When K_Cs in AgCl3Cs (space group I4/mmm) (1 out of 6) is calculated with r2SCAN (remark: doubtful: the cell, or its vacuum, may be too small for this result), the mean distance from the doped site to its 12 nearest neighbours is 3.606 Å.